First-principles data

monoclinic C₁₀H₁₀Br₄N₂Pt (space group C2/m) was studied in r2SCAN+D3(BJ) (remark: doubtful), where its εs equals 6.1.